Calculated properties

At the HSE06, on the structure from r²SCAN+rVV10 level, Cd₃Nb₆O₁₁ (cadmium niobium oxide) (P3̄m1) shows an electronic permittivity in HSE06 of 7.55.

According to r²SCAN+rVV10, F-43m BeTe(110) on P213 FeSi(110) has a work of separation of 1.12 J/m², a shortest distance across of 2.18 Å and an interface dipole of -0.48 eV.

According to SevenNet-0 (machine-learned potential), TiPdIrAu intermetallic (I4̄m2) (at the lattice parameters of TiPdNiAu) has a lowest optical phonon at the zone centre (negative if imaginary) of 105.1 cm⁻¹.

At the r²SCAN level, Ba₃Cu₄Al₄ intermetallic (I4̄3m) shows a states at the Fermi level of 1.07 per eV per atom.

According to r²SCAN+rVV10 and r²SCAN, CuAuGa₂Te₄ (copper gold gallium telluride) (I4̄) (remark: signs depend on the cell's orientation) has a piezoelectric stress coefficient (e14) of 0.02 C/m², a piezoelectric stress coefficient (e15) of 0.07 C/m², a piezoelectric stress coefficient (e31) of 0.04 C/m² and a piezoelectric stress coefficient (e36) of 0.10 C/m².

According to r²SCAN, Zr₂Fe₃Ga intermetallic (P6₃/mmc) has a bulk modulus of 134 GPa.

At the r²SCAN+U level, ZnCoSnO₄ (zinc cobalt tin oxide) (Imma) shows a hole mass (along a) of 1.4 m_e and a hole mass (along b) of 1.5 m_e.

According to r²SCAN+U, Li4FeSbTe2O12 (P1) has a Neel temperature of 29 K, a mean field temperature of 52 K, a Curie Weiss temperature of -46 K, a magnon bandwidth of 5.7 meV, a fastest magnon speed of 3.4 km/s and a slowest magnon speed of 0.83 km/s.

According to r²SCAN, Ba₂UO₂(PO₄)₂ (C2/m) (remark: elastically unstable) has an elastic constant (C46) of 13.3 GPa.

According to r²SCAN, Y₂Se₂S (Cmcm) (at 600 kelvin) has a cubic forces at classical thermal displacements percent of harmonic of 24, a four phonon percent of heat carrying phonons scattering of 23 and a tunnelling percent of conductivity of 19.

At the r²SCAN level, Sr₃ScSn₁₂ intermetallic (P4/mmm) shows an elastic constant (C11) of 71.5 GPa, an elastic constant (C12) of 37.4 GPa, an elastic constant (C13) of 35.4 GPa, an elastic constant (C33) of 75.4 GPa, an elastic constant (C44) of 29.8 GPa and an elastic constant (C66) of 26.2 GPa.

According to r²SCAN+rVV10, In3Te2Se (I4/mmm) has a bulk modulus of 51 GPa.

At the r²SCAN level, NiSiTe (Pca2₁) shows a rms displacement along one axis at 298 K (Ni) of 0.068 Å, a rms displacement along one axis at 298 K (Si) of 0.080 Å and a rms displacement along one axis at 298 K (Te) of 0.070 Å.

At the r²SCAN level, YZn₂In intermetallic (Pmma) shows a field gradient Vzz (Y) of 0.70 ×10²¹ V/m², a field gradient's asymmetry (Y) of 0.56, a field gradient Vzz (In) of -4.50 ×10²¹ V/m², a field gradient's asymmetry (In) of 0.83, a quadrupole coupling size (In) of 83.9 MHz and a highest NQR line (In) of 13.2 MHz.

According to r²SCAN, Pd2P2O7 (C2/c) (at 600 K) has a lattice thermal conductivity (a) of 3.8 W/(m K), a lattice thermal conductivity (b) of 2.5 W/(m K) and a lattice thermal conductivity (c) of 2.8 W/(m K).

According to r²SCAN+rVV10, the (112) surface of AgCl2 (I41/amd) (remark: perhaps lowered by a distortion) has a surface energy of 0.27 J/m².